Computed values

r2SCAN run on Pb3Ga10GeO20 in #12 finished: static permittivity = 21
r2SCAN run on NiAs-type cobalt monoantimonide in #194 finished: mean phonon frequency (Co) = 191 cm-1, mean phonon frequency (Sb) = 134 cm-1
HSE06 run on InGeSb2 in #166 finished: energy of formation = 0.1 eV per atom
rVV10 run on Tl4BiSb3 in #139, at the lattice parameters of In4BiSb3 finished: lowest optical phonon at the zone centre (negative if imaginary) = -73.71 cm⁻¹
r2SCAN run on BaZn2Ga6 in #123 finished: electrons per atom (filled shells, Ba 5p) = 5.9, band centre from the Fermi level (filled shells, Ba 5p) = -13.71 eV, electrons per atom (filled shells, Zn 3d) = 10, band centre from the Fermi level (filled shells, Zn 3d) = -7.62 eV, electrons per atom (filled shells, Ga 4s) = 1.3, band centre from the Fermi level (filled shells, Ga 4s) = -5.58 eV
r2SCAN run on Ba2NiRuGa6 in #166 finished: colour CIELAB (L*) = 75, colour CIELAB (a*) = 1, colour CIELAB (b*) = -6, colour CIELAB (C*) = 6
r2SCAN+rVV10 with HSE06 band edges run on trigonal Ta2C(10-10) deposited on monoclinic B4C(010) (remark: this method failed a lab check: a barrier's change between two metals on one substrate) finished: electron barrier = 2.13 eV, hole barrier = 1.65 eV
r2SCAN + SOC run on BaCu2SnS4 in C2 (remark: The undoped crystal's own electrons and holes change the coefficient by 10 μV/K or more up to 10¹⁸ per cm³ at 900 K, and the second set's often at heavier doping and lower temperature too. Those values hang on the gap, and on giving electrons and holes the same relaxation time. r2SCAN usually makes a gap too narrow. HSE06 gives these bands a gap of 2.13 eV) finished: undoped Seebeck coefficient (900 K) = -474 μV/K